InZnAg2Ca in No. 44 was studied in r2SCAN meta-GGA, where its formation energy equals -0.24 eV/atom.

AlMnZr in No. 74 was studied in r2SCAN meta-GGA, where its magnetization M equals 0.80 μB per atom.

Within r2SCAN+rVV10 shifted to the HSE06 gap, RbFrO2 in No. 15 is found to have a n (λ = 589 nm, E at 23° to a) of 1.72, a principal refractive index at 589 nm (axis inclined 31° to c) of 1.77 and a refractive index n along [010] at λ = 589 nm of 1.84.

Within r2SCAN meta-GGA, Cu3AsO4 in No. 121 is found to have a DOS at EF of 0.25 per eV per atom.

Within r2SCAN+rVV10 with HSE06 band edges, cubic CdSe(111)A/Bi2Se3(0001) is found to have a VBO (CdSe − Bi2Se3) of 0.56 eV.

Within r2SCAN meta-GGA, ScY3S6 in No. 148 is found to have an E(VB) − E(VB−1) of 0.00 eV.

An O-on-F substitution (OF) in tritin octafluoride in No. 14 (site 4e at 0.31 0.04 0.14) was studied in r2SCAN+rVV10 with HSE06 band edges, where its unpaired electron number in the q = +1 state equals 0.00, its unpaired electron number in the q = 0 state equals 1 and its unpaired electron number in the q = -1 state equals 0.00.

Within r2SCAN meta-GGA, Ti3SnB in Pm-3m is found to have an EFG Vzz (Ti) of -12.6 ×10²¹ V/m², a ηQ(Ti) of 0.00, a size of the Ti NMR quadrupolar coupling CQ of 75.1 MHz, a highest NQR transition frequency for Ti of 16.1 MHz, an EFG Vzz (Sn) of 0.00 ×10²¹ V/m² and an EFG Vzz (B) of 0.00 ×10²¹ V/m².

RuSr3N3 in No. 63 was studied in r2SCAN meta-GGA, where its hydrostatic pressure coefficient of the energy gap equals -17.3 meV/GPa, its calculated change in band gap per unit volumetric strain equals 1.36 eV, its calculated change in the smallest direct energy gap per unit volumetric strain equals 1.24 eV, its volume dependence of the magnetic moment, ∂ln m/∂ln V equals 0.50 and its B equals 78.8 GPa.

SrCCl in No. 12 was studied in r2SCAN shifted to the HSE06 gap, where its lowest photon energy with direct absorption coefficient α_dir ≥ 1 μm⁻¹ equals 5.55 eV, its calculated absorption onset relative to the band gap equals 0.46 eV, its lowest photon energy with direct absorption coefficient α_dir ≥ 10 μm⁻¹ equals 5.87 eV, its absorption coefficient at 589 nm from direct transitions equals 0.00 per μm and its ideal solar conversion efficiency of a 0.5 micron thick PV cell without phonon-assisted absorption equals 0.0 %.

Al4Ag4Sc3 in No. 71 was studied in r2SCAN meta-GGA, where its unscreened Drude plasma energy equals 4.04 eV, its minimum Drude plasma frequency over polarization directions equals 2.50 eV, its lowest plasmon excitation energy equals 12.59 eV, its plasmonic quality factor −ε1/ε2 at 633 nm equals 0.33, its fraction of incident sunlight absorbed by an opaque specimen equals 41 % and its luminous transmittance T_lum for a 10 nm thin film equals 38 %.

Within r2SCAN meta-GGA, Pt2Cu5Au2 in C2/m is found to have a Pt 5d electron count per atom (filled states) of 9.3, a platinum 5d band centre (filled states only, Fermi level at zero) of -2.94 eV, a Cu 3d electron count per atom (filled states) of 9.8, a copper 3d band centre (filled states only, Fermi level at zero) of -2.57 eV, an Au 5d electron count per atom (filled states) of 9.7 and a gold 5d band centre (filled states only, Fermi level at zero) of -4.84 eV.

Within r2SCAN + SOC, FeYBC in No. 129 is found to have a MAE per unit volume of -1.19 MJ/m³, an anisotropy energy E_ani of -0.37 meV per magnetic atom and a magnetization due to electron spin of 0.50 T.

MgMnP in Pnma was studied in r2SCAN meta-GGA, where its DOS at EF equals 0.32 per eV per atom.

Within r2SCAN meta-GGA, Ru2Yb5O12 in No. 12 is found to have an Yb-projected spin moment magnitude from a calculation with spin-orbit coupling of 0.83 Bohr magnetons, a Ru-projected spin moment magnitude from a calculation with spin-orbit coupling of 1.31 Bohr magnetons and a net spin magnetic moment including spin–orbit interaction of 0.40 μB per formula unit.

NpPtMgO6 in No. 163 was studied in r2SCAN meta-GGA, where its average volume per atom equals 11.9 Å³ per atom.

Nb2SrBaO6 in No. 225 was studied in DFT-LDA, where its θD^el equals 541.4 K.

Within HSE06 hybrid DFT, Pd4Hf3Sb4 in No. 121 is found to have a calculated band gap Eg of 0.78 eV.

Sr4N2BrCl in No. 166 was studied in r2SCAN meta-GGA, where its shortest Sr–N bond length equals 2.62 Å, its shortest Sr–Cl bond length equals 3.13 Å and its shortest Sr–Br bond length equals 3.25 Å.

RbOH·H2O in No. 36 was studied in r2SCAN meta-GGA, where its elastic modulus c11 equals 54.3 GPa, its elastic modulus c12 equals 29.1 GPa, its elastic modulus c13 equals 9.7 GPa, its elastic modulus c22 equals 31.6 GPa, its elastic modulus c23 equals 10.5 GPa and its elastic modulus c33 equals 48.7 GPa.

Within r2SCAN+U, Y2ZnCrO6 in P-1 is found to have an elastic modulus c24 of -3.9 GPa, an elastic modulus c25 of -23.7 GPa, an elastic modulus c26 of -25.6 GPa, an elastic modulus c34 of -20.7 GPa, an elastic modulus c35 of -38.7 GPa and an elastic modulus c36 of 2.0 GPa.

Within r2SCAN meta-GGA, Al2MnZr in No. 63 is found to have an average Bader charge of Zr of 1.32 e, an average Bader charge of Mn of -1.45 e and an average Bader charge of Al of 0.07 e.

Within r2SCAN meta-GGA, Ta10LaBa4O30 in No. 44 is found to have an average atomic basin volume of barium from Bader analysis of 23.4 Å3, an average atomic basin volume of lanthanum from Bader analysis of 16.8 Å3, an average atomic basin volume of tantalum from Bader analysis of 9.1 Å3 and an average atomic basin volume of oxygen from Bader analysis of 13.9 Å3.

MoTaTi in No. 12 was studied in r2SCAN meta-GGA, where its shear elastic modulus equals 73.4 GPa, its elastic modulus (E) equals 195 GPa, its Poisson's ratio ν equals 0.33, its mass density equals 10.8 g/cm³, its B equals 190 GPa and its universal anisotropy equals 0.13.